At the r2SCAN + SOC level, Ba$_{2}$Zn$_{3}$As$_{2}$O$_{2}$ (space group No. 139) (remark: The undoped crystal's own electrons and holes change the coefficient by 10 μV/K or more up to 10¹⁸ per cm³ at 600 K and up to 10¹⁹ at 900 K, and the second set's often at heavier doping and lower temperature too. Those values, of which some even have their sign reversed, hang on the gap, and on giving electrons and holes the same relaxation time. r2SCAN usually makes a gap too narrow. HSE06 gives these bands a gap of 0.96 eV) shows a undoped Seebeck coefficient (a, 300 K) of -323 μV/K, a undoped Seebeck coefficient (a, 600 K) of -228 μV/K, a undoped Seebeck coefficient (a, 900 K) of -165 μV/K, a undoped Seebeck coefficient (c, 300 K) of -552 μV/K, a undoped Seebeck coefficient (c, 600 K) of -483 μV/K and a undoped Seebeck coefficient (c, 900 K) of -405 μV/K.

At the r2SCAN + SOC level, Ba$_{5}$Bi$_{2}$OSe (space group No. 123) (remark: The undoped crystal's own electrons and holes change the coefficient by 10 μV/K or more up to 10¹⁸ per cm³ at 600 K and up to 10¹⁹ at 900 K, and the second set's often at heavier doping and lower temperature too. Those values hang on the gap, and on giving electrons and holes the same relaxation time. r2SCAN usually makes a gap too narrow. HSE06 gives these bands a gap of 0.44 eV) shows a undoped Seebeck coefficient (300 K) of 120 μV/K, a undoped Seebeck coefficient (600 K) of 81 μV/K and a undoped Seebeck coefficient (900 K) of 60 μV/K.

At the HSE06 + SOC level, BaAgP (space group No. 194) shows a undoped Seebeck coefficient (a, 600 K) of 306 μV/K and a undoped Seebeck coefficient (a, 900 K) of 210 μV/K.

According to r2SCAN + SOC, Ca$_{3}$Cu$_{2}$Zn$_{2}$P$_{4}$ (space group No. 164) (remark: The undoped crystal's own electrons and holes change the coefficient by 10 μV/K or more up to 10¹⁸ per cm³ at 300 K, up to 10¹⁹ at 600 K and up to 10²⁰ at 900 K, and the second set's often at heavier doping and lower temperature too. Those values hang on the gap, and on giving electrons and holes the same relaxation time. r2SCAN usually makes a gap too narrow. HSE06 gives these bands a gap of 0.64 eV) has a undoped Seebeck coefficient (300 K) of 148 μV/K, a undoped Seebeck coefficient (600 K) of 91 μV/K and a undoped Seebeck coefficient (900 K) of 65 μV/K.

At the HSE06 + SOC level, ZrCl (space group R-3m) shows a undoped Seebeck coefficient (a, 300 K) of -29 μV/K, a undoped Seebeck coefficient (a, 600 K) of -32 μV/K, a undoped Seebeck coefficient (a, 900 K) of -34 μV/K and a undoped Seebeck coefficient (c, 300 K) of -115 μV/K.

At the HSE06 + SOC level, ordered Cd$_{0.5}$Zn$_{0.5}$Te (space group No. 8) shows a undoped Seebeck coefficient (900 K) of -554 μV/K.

According to r2SCAN + SOC, Sc3AsTe3 (space group P21/m) (remark: The undoped crystal's own electrons and holes change the coefficient by 10 μV/K or more up to 10²⁰ per cm³ at 300 K, up to 10²¹ at 600 K and up to 10²¹ at 900 K, and the second set's often at heavier doping and lower temperature too. Those values, of which some even have their sign reversed, hang on the overlap, and on giving electrons and holes the same relaxation time. r2SCAN can close a real gap) has a undoped Seebeck coefficient (best conducting, 300 K) of -9 μV/K, a undoped Seebeck coefficient (best conducting, 600 K) of -11 μV/K, a undoped Seebeck coefficient (best conducting, 900 K) of -11 μV/K, a undoped Seebeck coefficient (second, 300 K) of -5 μV/K, a undoped Seebeck coefficient (second, 600 K) of -18 μV/K and a undoped Seebeck coefficient (second, 900 K) of -25 μV/K.

At the r2SCAN + SOC level, AuAsTe (space group No. 29) (remark: The undoped crystal's own electrons and holes change the coefficient by 10 μV/K or more up to 10¹⁸ per cm³ at 600 K and up to 10¹⁹ at 900 K, and the second set's often at heavier doping and lower temperature too. Those values, of which some even have their sign reversed, hang on the gap, and on giving electrons and holes the same relaxation time. r2SCAN usually makes a gap too narrow. HSE06 gives these bands a gap of 0.72 eV) shows a undoped Seebeck coefficient (300 K) of -158 μV/K, a undoped Seebeck coefficient (600 K) of -88 μV/K and a undoped Seebeck coefficient (900 K) of -58 μV/K.

According to HSE06 + SOC, SrAg$_{2}$SnSe$_{4}$ (space group No. 23) has a undoped Seebeck coefficient (a, 300 K) of -280 μV/K, a undoped Seebeck coefficient (a, 600 K) of -155 μV/K, a undoped Seebeck coefficient (a, 900 K) of -99 μV/K, a undoped Seebeck coefficient (b, 300 K) of 152 μV/K, a undoped Seebeck coefficient (b, 600 K) of 131 μV/K and a undoped Seebeck coefficient (b, 900 K) of 142 μV/K.

At the r2SCAN + SOC level, AgPt$_{2}$S$_{4}$ (space group No. 10) (remark: The undoped crystal's own electrons and holes change the coefficient by 10 μV/K or more up to 10¹⁸ per cm³ at 600 K and up to 10¹⁹ at 900 K, and the second set's often at heavier doping and lower temperature too. Those values, of which some even have their sign reversed, hang on the gap, and on giving electrons and holes the same relaxation time. r2SCAN usually makes a gap too narrow. HSE06 gives these bands a gap of 1.12 eV) shows a undoped Seebeck coefficient (best conducting, 300 K) of -16 μV/K, a undoped Seebeck coefficient (best conducting, 600 K) of -69 μV/K, a undoped Seebeck coefficient (best conducting, 900 K) of -226 μV/K, a undoped Seebeck coefficient (second, 300 K) of -672 μV/K, a undoped Seebeck coefficient (second, 600 K) of -379 μV/K and a undoped Seebeck coefficient (second, 900 K) of -298 μV/K.

At the r2SCAN + SOC level, ThSiS (space group No. 139) (remark: The undoped crystal's own electrons and holes change the coefficient by 10 μV/K or more up to 10²¹ per cm³ at 300 K, up to 10²¹ at 600 K and up to 10²¹ at 900 K, and the second set's often at heavier doping and lower temperature too. Those values hang on the overlap, and on giving electrons and holes the same relaxation time. r2SCAN can close a real gap. HSE06 gives these bands no gap) shows a undoped Seebeck coefficient (300 K) of 51 μV/K, a undoped Seebeck coefficient (600 K) of 61 μV/K and a undoped Seebeck coefficient (900 K) of 46 μV/K.

At the r2SCAN + SOC level, La$_{4}$PdO$_{7}$ (space group No. 12) (remark: The undoped crystal's own electrons and holes change the coefficient by 10 μV/K or more up to 10¹⁸ per cm³ at 600 K and up to 10²⁰ at 900 K, and the second set's often at heavier doping and lower temperature too. Those values, of which some even have their sign reversed, hang on the gap, and on giving electrons and holes the same relaxation time. r2SCAN usually makes a gap too narrow. HSE06 gives these bands a gap of 2.17 eV) shows a undoped Seebeck coefficient (best conducting, 600 K) of -436 μV/K, a undoped Seebeck coefficient (best conducting, 900 K) of -331 μV/K, a undoped Seebeck coefficient (second, 600 K) of -538 μV/K, a undoped Seebeck coefficient (second, 900 K) of -360 μV/K, a undoped Seebeck coefficient (third, 600 K) of 70 μV/K and a undoped Seebeck coefficient (third, 900 K) of 95 μV/K.

According to HSE06 + SOC, tantalum monoboride (TaB) (space group No. 63) has a undoped Seebeck coefficient (300 K) of -13 μV/K, a undoped Seebeck coefficient (600 K) of -24 μV/K and a undoped Seebeck coefficient (900 K) of -33 μV/K.

According to HSE06 + SOC, SrGa$_{2}$P$_{2}$ (space group No. 166) has a undoped Seebeck coefficient (300 K) of 274 μV/K, a undoped Seebeck coefficient (600 K) of 92 μV/K and a undoped Seebeck coefficient (900 K) of 38 μV/K.

At the HSE06 + SOC level, K$_{2}$PdP$_{2}$ (space group No. 63) shows a undoped Seebeck coefficient (a, 900 K) of -470 μV/K, a undoped Seebeck coefficient (b, 900 K) of -70 μV/K and a undoped Seebeck coefficient (c, 900 K) of 978 μV/K.

At the r2SCAN + SOC level, KHgAs (space group P63/mmc) (remark: The undoped crystal's own electrons and holes change the coefficient by 10 μV/K or more up to 10²⁰ per cm³ at 300 K, up to 10²⁰ at 600 K and up to 10²⁰ at 900 K, and the second set's often at heavier doping and lower temperature too. Those values, of which some even have their sign reversed, hang on the gap, and on giving electrons and holes the same relaxation time. r2SCAN usually makes a gap too narrow) shows a undoped Seebeck coefficient (a, 300 K) of -77 μV/K, a undoped Seebeck coefficient (a, 600 K) of -80 μV/K, a undoped Seebeck coefficient (a, 900 K) of -75 μV/K, a undoped Seebeck coefficient (c, 300 K) of 26 μV/K, a undoped Seebeck coefficient (c, 600 K) of 32 μV/K and a undoped Seebeck coefficient (c, 900 K) of 58 μV/K.

According to r2SCAN + SOC, CuAuAl$_{2}$Te$_{4}$ (space group No. 82) has a undoped Seebeck coefficient (a, 600 K) of -643 μV/K, a undoped Seebeck coefficient (a, 900 K) of -434 μV/K, a undoped Seebeck coefficient (c, 600 K) of -573 μV/K and a undoped Seebeck coefficient (c, 900 K) of -369 μV/K.

At the r2SCAN + SOC level, Zr$_{2}$InC MAX phase (remark: The undoped crystal's own electrons and holes change the coefficient by 10 μV/K or more up to 10²¹ per cm³ at 300 K, up to 10²¹ at 600 K and up to 10²¹ at 900 K, and the second set's often at heavier doping and lower temperature too. Those values hang on the overlap, and on giving electrons and holes the same relaxation time. r2SCAN can close a real gap. HSE06 gives these bands no gap) shows a undoped Seebeck coefficient (300 K) of 3 μV/K, a undoped Seebeck coefficient (600 K) of 8 μV/K and a undoped Seebeck coefficient (900 K) of 12 μV/K.

At the r2SCAN + SOC level, Ba$_{3}$TiS$_{5}$ (space group No. 140) shows a undoped Seebeck coefficient (900 K) of 492 μV/K.

At the HSE06 + SOC level, ordered GeSe$_{0.8}$S$_{0.2}$ (space group No. 12) shows a undoped Seebeck coefficient (best conducting, 300 K) of 149 μV/K, a undoped Seebeck coefficient (best conducting, 600 K) of 87 μV/K, a undoped Seebeck coefficient (best conducting, 900 K) of 64 μV/K, a undoped Seebeck coefficient (second, 300 K) of 148 μV/K, a undoped Seebeck coefficient (second, 600 K) of 84 μV/K and a undoped Seebeck coefficient (second, 900 K) of 59 μV/K.

At the r2SCAN + SOC level, rock-salt praseodymium monophosphide (remark: The undoped crystal's own electrons and holes change the coefficient by 10 μV/K or more up to 10²⁰ per cm³ at 300 K, up to 10²¹ at 600 K and up to 10²¹ at 900 K, and the second set's often at heavier doping and lower temperature too. Those values, of which some even have their sign reversed, hang on the overlap, and on giving electrons and holes the same relaxation time. r2SCAN can close a real gap. In the DFT code and without spin-orbit coupling, HSE06 gives these bands no gap) shows a undoped Seebeck coefficient (300 K) of -4 μV/K, a undoped Seebeck coefficient (600 K) of -8 μV/K and a undoped Seebeck coefficient (900 K) of -9 μV/K.

At the HSE06 + SOC level, HgZnS2 (space group I-42d) shows a undoped Seebeck coefficient (a, 900 K) of -590 μV/K and a undoped Seebeck coefficient (c, 900 K) of -567 μV/K.

At the r2SCAN + SOC level, YbAuBi (space group No. 186) (remark: The undoped crystal's own electrons and holes change the coefficient by 10 μV/K or more up to 10²¹ per cm³ at 300 K, up to 10²¹ at 600 K and up to 10²¹ at 900 K, and the second set's often at heavier doping and lower temperature too. Those values, of which some even have their sign reversed, hang on the overlap, and on giving electrons and holes the same relaxation time. r2SCAN can close a real gap) shows a undoped Seebeck coefficient (300 K) of -87 μV/K, a undoped Seebeck coefficient (600 K) of -105 μV/K and a undoped Seebeck coefficient (900 K) of -96 μV/K.

According to HSE06 + SOC, Ba$_{2}$YInTe$_{5}$ (space group No. 36) has a undoped Seebeck coefficient (600 K) of -452 μV/K and a undoped Seebeck coefficient (900 K) of -334 μV/K.

At the r2SCAN + SOC level, TmCuSn (space group No. 194) (remark: The undoped crystal's own electrons and holes change the coefficient by 10 μV/K or more up to 10²¹ per cm³ at 300 K, up to 10²¹ at 600 K and up to 10²¹ at 900 K, and the second set's often at heavier doping and lower temperature too. Those values, of which some even have their sign reversed, hang on the overlap, and on giving electrons and holes the same relaxation time. r2SCAN can close a real gap. In the DFT code and without spin-orbit coupling, HSE06 gives these bands no gap) shows a undoped Seebeck coefficient (a, 300 K) of -4 μV/K, a undoped Seebeck coefficient (a, 600 K) of -8 μV/K, a undoped Seebeck coefficient (a, 900 K) of -11 μV/K, a undoped Seebeck coefficient (c, 300 K) of 7 μV/K, a undoped Seebeck coefficient (c, 600 K) of 16 μV/K and a undoped Seebeck coefficient (c, 900 K) of 23 μV/K.

According to r2SCAN + SOC, Ga$_{2}$AlAsTe$_{3}$ (space group No. 8) (remark: The undoped crystal's own electrons and holes change the coefficient by 10 μV/K or more up to 10¹⁹ per cm³ at 600 K and up to 10¹⁹ at 900 K, and the second set's often at heavier doping and lower temperature too. Those values, of which some even have their sign reversed, hang on the gap, and on giving electrons and holes the same relaxation time. r2SCAN usually makes a gap too narrow. HSE06 gives these bands a gap of 0.75 eV) has a undoped Seebeck coefficient (300 K) of -227 μV/K, a undoped Seebeck coefficient (600 K) of -158 μV/K and a undoped Seebeck coefficient (900 K) of -132 μV/K.

At the r2SCAN + SOC level, DyMgIn (space group P-62m) (remark: The undoped crystal's own electrons and holes change the coefficient by 10 μV/K or more up to 10²⁰ per cm³ at 300 K, up to 10²¹ at 600 K and up to 10²¹ at 900 K, and the second set's often at heavier doping and lower temperature too. Those values, of which some even have their sign reversed, hang on the overlap, and on giving electrons and holes the same relaxation time. r2SCAN can close a real gap. In the DFT code and without spin-orbit coupling, HSE06 gives these bands no gap) shows a undoped Seebeck coefficient (a, 300 K) of -6 μV/K, a undoped Seebeck coefficient (a, 600 K) of -15 μV/K, a undoped Seebeck coefficient (a, 900 K) of -20 μV/K, a undoped Seebeck coefficient (c, 300 K) of -22 μV/K, a undoped Seebeck coefficient (c, 600 K) of -36 μV/K and a undoped Seebeck coefficient (c, 900 K) of -34 μV/K.

At the r2SCAN + SOC level, Sr$_{4}$Sn$_{4}$O$_{11}$ (space group No. 6) (remark: The undoped crystal's own electrons and holes change the coefficient by 10 μV/K or more up to 10¹⁹ per cm³ at 600 K and up to 10²⁰ at 900 K, and the second set's often at heavier doping and lower temperature too. Those values, of which some even have their sign reversed, hang on the gap, and on giving electrons and holes the same relaxation time. r2SCAN usually makes a gap too narrow. HSE06 gives these bands a gap of 0.64 eV) shows a undoped Seebeck coefficient (300 K) of -294 μV/K, a undoped Seebeck coefficient (600 K) of -176 μV/K and a undoped Seebeck coefficient (900 K) of -140 μV/K.

According to r2SCAN + SOC, BaSrAuP (space group No. 216) (remark: The undoped crystal's own electrons and holes change the coefficient by 10 μV/K or more up to 10¹⁹ per cm³ at 900 K, and the second set's often at heavier doping and lower temperature too. Those values hang on the gap, and on giving electrons and holes the same relaxation time. r2SCAN usually makes a gap too narrow. HSE06 gives these bands a gap of 0.91 eV) has a undoped Seebeck coefficient (600 K) of -249 μV/K and a undoped Seebeck coefficient (900 K) of -155 μV/K.

At the r2SCAN + SOC level, CdC10N2H8I2 (space group Cmmm) shows a undoped Seebeck coefficient (900 K) of 780 μV/K.

At the r2SCAN + SOC level, SrBi$_{2}$O$_{6}$ (space group No. 193) shows a undoped Seebeck coefficient (900 K) of -719 μV/K.

At the HSE06 + SOC level, AuSn$_{2}$As$_{3}$ (space group No. 9) shows a undoped Seebeck coefficient (third, 300 K) of -24 μV/K, a undoped Seebeck coefficient (third, 600 K) of -63 μV/K and a undoped Seebeck coefficient (third, 900 K) of -81 μV/K.